LiBa2SrGaP2H2S in Pmm2 by SCAN -> volume of the unit cell 208.2 Å³, number of atoms in the cell 10
TaNb2N3 in P-3m1 by PBE -> volume of the unit cell (6 atoms) 64.90 Å³